First-principles data

compound  space group  functional  result
Al2B2N3Sb  P3m1  PBE+D3(BJ)  unit cell volume (16 atoms) 225.8 Å³
CrCd₃Te₄  P4̄3m, No. 215  MACE-MPA-0 (machine-learned potential)  unit cell volume 295.9 Å³; number of atoms in the cell 8